Sc4SbS2 in Cmcm was studied in DFT-r2SCAN, where its unit cell volume equals 571.6 Å³ and its number of formula units Z equals 4.